With r2SCAN+rVV10, we obtain for VS2I2 in P-1 a 3d-projected electron count per V site in the occupied bands of 3.8, an occupied V 3d band centre relative to the VBM of -1.75 eV, a 3p-projected electron count per S site in the occupied bands of 4.2, a 5p-projected electron count per I site in the occupied bands of 5.2 and an occupied I 5p band centre relative to the VBM of -1.97 eV. With r2SCAN+U, we obtain for Ra2MnO6H6 in P21/c an electron effective mass along the b axis of 0.37 m₀, an electron m* at 5° relative to the a axis of 0.38 m₀ and a me* at 5° from the ab-plane normal of 0.39 m₀.